1. orthorhombic Ta4Ir4Al7Pb (space group #42), short dopant–dopant distance: r²SCAN+SOC density of states N(E) averaged over approximately EF ± 0.4 eV 0.325 states/eV per atom